Calculated properties

Task: estimate the r2SCAN result for V9Cr3Ni4 (P4/mmm).
Answer: cell volume V (16 atoms) 202.7 Å³

Q: What does PBEsol give for AgBaS₂ (Cmcm, No. 63)?
A: The unit cell volume is 404.5 Å³ and the number of atoms in the cell is 16.

Task: estimate the HSE06 result for LuBiSi2O7 (C2).
Answer: unit-cell volume 291.1 Å³, number of atoms in the cell 22 and volume per atom 13.23 Å³

Q: What does r2SCAN+U give for Ac₂NiO₆Pd (Fm-3m, No. 225)?
A: The unit cell volume is 504.8 Å³, the number of atoms in the cell is 40 and the volume per atom is 12.62 Å³.

Q: What does PBE give for NiSbSc (Pnma, No. 62)?
A: The volume of the conventional unit cell is 220.2 Å³ and the number of atoms in the cell is 12.

Q: What does mBEEF give for Si₂Y (P6/mmm, No. 191)?
A: The unit cell volume (Z = 1) is 56.46 Å³.

Q: What does HSE06 give for Ba2Mn2Zn2As2Te3 (I-4m2)?
A: The unit cell volume is 622.8 Å³, the number of formula units Z is 2 and the volume per atom is 28.31 Å³.

Task: estimate the r2SCAN+D4 result for Ag2P2O7 (C2/m).
Answer: unit-cell volume (22 atoms) 274.8 Å³